Calculated properties

V₄Sc₂Si₅ (Ibam) by r²SCAN → net moment per formula unit 0.00 μB
FePdNi (I4mm) by LDA → net moment per formula unit 3.67 μB